Computed values

r2SCAN+rVV10 predicts that monoclinic C15H8F3NO2 [Cc, No. 9] has an average volume of carbon atoms by Bader partitioning of 9.7 Å^3, an average volume of hydrogen atoms by Bader partitioning of 6.3 Å^3, an average volume of oxygen atoms by Bader partitioning of 16.7 Å^3, an average volume of nitrogen atoms by Bader partitioning of 10.1 Å^3 and an average volume of fluorine atoms by Bader partitioning of 15.7 Å^3.